DFT results

Task: estimate the r2SCAN result for Li₂NiO₄V [Cm].
Answer: magnetic moment 0.00 μB/atom

Task: estimate the r2SCAN result for the point defect V_Si× (next to 3 C) in CSi₃ [R3̄m] (supercell size: 32 atoms) (remark: doubtful: a label or description may not fit the structure that was computed).
Answer: mean outward NN displacement Δr around the defect 0.261 angstrom

Q: What does PBEsol give for lithium zinc antimonide [P4/nmm]?
A: The ρ_0 × λ (∥ c) is 250.3 10⁻¹⁶ Ω m².

Q: What does r2SCAN give for MAX-phase InNZr₂?
A: The mean density of states in a window of roughly ±0.2 eV centred on E_F is 0.403 states/eV per atom.